Calculated properties

We ran r²SCAN+rVV10 on SrGaAs [Pnma] (at T = 600 K) and found that its frequency below which heat is carried in 100 nm grains (50%) is 58 cm-1 and its frequency below which heat is carried in 100 nm grains (90%) is 128 cm-1.
We ran r2SCAN on Ti₈SiGeC₄S₂ [Imm2] (P = 8 GPa) and found that its density of states within about 0.4 eV of the Fermi level is 0.338 states/eV per atom.
We ran r2SCAN on YSi₃ [I4/mmm] and found that its resistivity at 300 K (a) is 35 μΩ cm and its resistivity at 300 K (c) is 52 μΩ cm.
When CaMg₂Au₄Ga [R3̄m] is calculated with r2SCAN, the mean Bader charge (Ca) is 1.44 e, the mean Bader charge (Mg) is 1.60 e, the mean Bader charge (Au) is -1.29 e and the mean Bader charge (Ga) is 0.53 e.
We ran PBE0 on BaS [Pm-3m] and found that its static dielectric constant is 27.3. In experiments on BaS (Fm-3m), the static permittivity is 11.3.
We ran r2SCAN on a chi-Fe₅C₂(311̄) slab and found that its surface energy is 2.25 J/m2.
We ran r²SCAN+rVV10 shifted to the HSE06 gap on SeIBr [Cm] and found that its refractive index at long wavelengths is 2.59, its electronic permittivity is 6.69, its refractive index at 589 nm is 3.04, its birefringence at long wavelengths is 0.661, its birefringence at 589 nm is 1.216 and its onset of direct absorption at 1 per μm is 1.65 eV.
When CuNi₂Te₃ [P2₁/m] is calculated with r²SCAN+rVV10, the interband ε2 (0.5 eV) is 67, the interband ε2 (0.75 eV) is 40, the interband ε2 (1 eV) is 34, the interband ε2 (1.25 eV) is 25, the interband ε2 (1.5 eV) is 19 and the interband ε2 (2 eV) is 9.7.
We ran r2SCAN on MgIn₂N₂ [R3̄m] and found that its electron mass (in the ab plane) is 0.14 m_e and its electron mass (along c) is 0.061 m_e.
We ran r2SCAN on Ti2Ni2SnSb [R3m] and found that its interband ε2 (0.5 eV) is 3.6, its interband ε2 (0.75 eV) is 3.4, its interband ε2 (1 eV) is 2.2, its interband ε2 (1.25 eV) is 2.3, its interband ε2 (1.5 eV) is 13 and its interband ε2 (2 eV) is 21.
We ran r²SCAN+U on KPb₂UCl₈ [P2/m] and found that its magnetisation is 0.087 T.
We ran TM on LiLa₂AuO₂Se₂ [P4̄m2] and found that its formation energy is -2.24 eV/atom.
When BiFe₂Si₂O₉ [P1] is calculated with r²SCAN+U+rVV10, the electron mass (at 10° from b) is 4.9 m_e, the electron mass (at 10° from the normal to the bc plane) is 7.7 m_e and the electron mass (at 8° from the normal to the ab plane) is 48 m_e.
We ran r²SCAN+rVV10 on BiCuSnTe₃ [P2₁/m] and found that its mean Bader basin volume (Bi) is 26.8 Å³, its mean Bader basin volume (Cu) is 15.6 Å³, its mean Bader basin volume (Sn) is 26.4 Å³ and its mean Bader basin volume (Te) is 38.0 Å³.
We ran r2SCAN on Ni₄Zn₅Ga [C2/m] and found that its mean Bader charge (Ni) is -0.31 e, its mean Bader charge (Zn) is 0.19 e and its mean Bader charge (Ga) is 0.30 e.
When CaCuO2 [P4/mmm] (-1.5% uniaxial strain along [110]) is calculated with HSE06, the calculated band gap is 0.00 eV. As measured, unstrained CaCuO2 (P4/mmm) has a band gap of 1.5 eV.
We ran r2SCAN on PdAuSb₂ [P3̄m1] and found that its states at Fermi level with spin-orbit coupling is 0.39 per eV per atom.
When the (101) surface of Y3Ni3InSb2 [Imm2] (no spin) is calculated with r2SCAN, the surface energy is 1.33 J/m2.
When HfTe₃ [P2₁/m] is calculated with r2SCAN, the resistivity rise at 300 K is 0.34 % per K, the resistivity at 77 K is 25 μΩ cm, the resistivity of 8nm wire along best of three axes at 300 K is 65 μΩ cm, the current weighted mean free path at 300 K is 3.4 nm, the Drude lifetime at 300 K is 4.8 fs and the electronic thermal conductivity by Wiedemann Franz at 300 K is 6.1 W/(m K).
We ran r2SCAN on Na₃SeF [Pm3̄m] and found that its electrons per atom (filled shells, Se 4p) is 5.3, its band centre from the valence band top (filled shells, Se 4p) is -0.81 eV, its electrons per atom (filled shells, F 2p) is 5.8 and its band centre from the valence band top (filled shells, F 2p) is -4.97 eV.
We ran r²SCAN+rVV10 on C₁₂H₈BrFO [Cc] and found that its field gradient Vzz (O) is 17.9 ×10²¹ V/m², its field gradient's asymmetry (O) is 0.77, its quadrupole coupling size (O) is 11.1 MHz, its highest NQR line (O) is 3.04 MHz, its field gradient Vzz (Br) is 73.3 ×10²¹ V/m² and its field gradient's asymmetry (Br) is 0.07.
We ran r²SCAN+rVV10 with HSE06 band edges on Sn on In's site in BiInTe2 [R3m] (in the growth that favours it most) (remark: The perfect crystal gains by a distortion that a defect or a carrier set off in another calculation, so it is probably unstable at 0 K, and these numbers are for the undistorted form) and found that its formation energy with Fermi level at valence band top (charge +1) is 0.26 eV, its formation energy with Fermi level at valence band top (charge 0) is 0.22 eV and its formation energy with Fermi level at valence band top (charge -1) is 0.22 eV.
We ran TM on SnSi₃ [Cm] and found that its volume is 23.1 Å³/atom.
We ran r2SCAN on AgCuCr₄Se₈ [F4̄3m] and found that its vibrational free energy (50 K) is 30 meV/atom, its vibrational free energy (100 K) is 26 meV/atom, its vibrational free energy (200 K) is 6 meV/atom, its vibrational free energy (298 K) is -24 meV/atom, its vibrational free energy (600 K) is -160 meV/atom and its vibrational free energy (1000 K) is -400 meV/atom.
We ran r2SCAN on RbKGa₂Pb₂ [P4mm] and found that its nearest neighbours (Ga–Pb) is 2.93 Å, its nearest neighbours (K–Pb) is 3.52 Å and its nearest neighbours (Rb–Pb) is 3.60 Å.
We ran r²SCAN+rVV10 on a SrMgN(010) slab [Cmcm] (terminated by Sr over N) and found that its work function is 3.05 eV.
When zirconium(101̄1) (P6₃/mmc)/titanium cobalt antimonide (110) (F4̄3m) is calculated with r²SCAN+rVV10 (remark: this method failed a lab check: work of separation), the work of separation is 3.37 J/m².
When Hf₄TiZn₅ [P4/mmm] is calculated with r2SCAN, the resistivity times mean free path along worst axis is 40.9 ×10⁻¹⁶ Ω m².
We ran r²SCAN+rVV10 on YFe [R-3m] and found that its site moments (Y) is -0.23 μB and its site moments (Fe) is 2.22 μB.
When LiY₂CrO₆ [P2₁/c] is calculated with r²SCAN + SOC, the orbital moments (spins along [0.47 0 1], Cr) is -0.024 μB and the orbital moments (spins along [1 0 0.20], Cr) is -0.020 μB.
We ran r²SCAN+rVV10 on TlAg2ICl2 [P21/m] and found that its field gradient Vzz (Tl) is -5.98 ×10²¹ V/m², its field gradient's asymmetry (Tl) is 0.71, its field gradient Vzz (Ag) is 2.87 ×10²¹ V/m², its field gradient's asymmetry (Ag) is 0.51, its field gradient Vzz (I) is 29.6 ×10²¹ V/m² and its field gradient's asymmetry (I) is 0.22.
We ran r²SCAN+rVV10 on C₁₁H₇Cl₃N₂O [P1̄] and found that its energy above hull is 330 meV/atom, its cohesive energy is 4.98 eV/atom and its density is 1.70 g/cm³.